At the r2SCAN meta-GGA level, KMnAsO4 (R-3) shows a total moment μ_tot of 0.00 μB per formula unit.
At the DFT (PBEsol) level, SrHf2N3 (#164) shows a total moment μ_tot of 0.00 μB per formula unit.
At the r2SCAN meta-GGA level, Y3ThP4 (#12) shows a magnetic moment of 0.00 μB per formula unit.
At the r2SCAN+rVV10 level, Pd3InAs3 (#1) shows a total magnetic moment per formula unit of 0.00 μB.
According to r2SCAN meta-GGA, Ba3(AsO4)2 (#166) has a magnetic moment per formula unit of 0.00 μB.
According to r2SCAN+rVV10, Sc5SbSe4 (#166) has a total magnetic moment of 0.00 μB per formula unit.
At the HSE06 hybrid DFT level, KTa(BO3)2 (#148) shows a total moment μ_tot of 0.00 μB per formula unit.
At the r2SCAN meta-GGA level, In4AlN5 (#33) shows a total moment μ_tot of 0.00 μB per formula unit.
According to HSEsol, Tl2Hg4GaCl9 (#2) has a net moment per formula unit of 0.00 μB.
According to r2SCAN meta-GGA, Ca2CuSe3 (C2/m) has a magnetic moment per formula unit of 0.00 μB.
According to r2SCAN meta-GGA, Sn4GeSbI (#22) has a total spin moment of 0.00 μB per formula unit.
At the r2SCAN+rVV10 level, TiMoS2Te2 (#187) shows a total spin moment of 0.17 μB/formula unit.
At the r2SCAN meta-GGA level, TiAl2Si (#51) shows a net moment of 0.00 μB/formula unit.
According to r2SCAN meta-GGA, Ti2NbRu (#123) has a net magnetic moment of 0.00 μB per formula unit.
According to B3LYP, Cd15ZnSe16 (#229) has a magnetic moment of 0.00 μB per formula unit.
At the PBEsol+U level, MgNiO2 (P3m1) (remark: another spin order may be lower) shows a total magnetic moment per formula unit of 2.0 μB.
At the r2SCAN meta-GGA level, InTa3N6 (#63) shows a net magnetic moment of 0.00 μB per formula unit.
According to v2-sregTM, FeNiAu2 (#99) has a magnetic moment per formula unit of 3.54 μB.
At the GAM level, NaNiO2 (P21/c) (remark: other calculations of this phase find no net moment) shows a total spin moment of 1.0 μB per formula unit.
According to r2SCANh, Ba2Sm2ZnMn2FeO10 (#115) (remark: 4f moments left out) has a magnetic moment per formula unit of 0.00 μB.
According to r2SCAN+rVV10, Co3FeNb2O9 (#147) has a total spin moment per formula unit of 1.00 μB.
According to r2SCAN meta-GGA, OsSn (#198) has a total magnetic moment of 0.00 μB per formula unit.
According to r2SCAN meta-GGA, double perovskite Sr2TmRuO6 (remark: 4f moments left out) has a magnetic moment of 0.00 μB/formula unit.
At the r2SCAN+rVV10 level, Sc5Ru3 (#193) shows a total magnetic moment of 0.00 μB per formula unit.